v2-sregTM predicts that Cu$_{4}$ZnCdO$_{8}$ (F$\bar{4}$3m) has a net moment of 7.93 μB/formula unit.
r2SCAN gives Ba3Cr4O9 (R-3) a magnetic moment per formula unit of 0.00 μB.
r2SCAN gives Sc12Fe6Zn (Im-3) a net moment of 8.50 μB/formula unit.
r2SCAN predicts that clinopyroxene CaMnSi$_{2}$O$_{6}$ has a total magnetic moment per formula unit of 0.00 μB.